DFT results

According to DFT (PBEsol), CdGeLa [#186] has an incompressibility of 68 GPa.
According to golden rule on k·p from HSE with spin-orbit coupling, exact exchange interpolated by composition, Ga2In2AsSb3 deformed to −2% strain has a coefficient of radiative recombination (B) of 0.767 10⁻¹⁰ cm³/s.
According to r²SCAN+rVV10, BaMgS4Si [#82] has a formation energy per atom of -1.56 eV/atom.
At the PET-OMat-S (machine-learned potential) level, Ga3Al5N8 [Cm] shows an atomic volume of 11.0 Å³/atom.